First-principles data

Pt7Ni4 (space group P-1) | PBEsol | total spin moment 4.74 μB/formula unit
double perovskite Sr2SmNbO6 | r²SCAN (remark: 4f moments left out) | magnetic moment per formula unit 0.00 μB
YCo2 (space group P63/mmc) | r²SCAN | magnetic moment per formula unit 2.51 μB
layered Li2MnO3 (space group C2/m, no. 12) | LAK (remark: not the ground state) | total spin moment 3.0 μB per formula unit
hexagonal LuIr3B (space group P-6m2, no. 187) | r²SCAN | total magnetic moment 0.00 μB/formula unit
orthorhombic CrMnSb2O8 (space group Cmmm, no. 65) | TM (remark: other calculations of this phase find no net moment) | total magnetic moment per formula unit 6.98 μB
Fe2Ni2PdAs4 (space group Pmn21) | r²SCAN+rVV10 | magnetic moment 0.07 μB per formula unit
monoclinic AgPSF2 (space group P21/c, no. 14) | r²SCAN | total spin moment 0.00 μB/formula unit
tetragonal EuGd2Se4 (space group I-42d, no. 122) | PBE+U (remark: other calculations of this phase find no net moment) | magnetic moment 21.0 μB per formula unit
orthorhombic LuAl4 (space group Imma, no. 74) | r²SCAN | total magnetic moment 0.00 μB per formula unit
orthorhombic MgZnTe2 (space group Pmn21, no. 31) | r²SCAN+rVV10 | net moment 0.00 μB/formula unit
hexagonal NbMo2Co3 (space group P-6m2, no. 187) | LDA (remark: another spin order may be lower) | net magnetic moment 1.16 μB per formula unit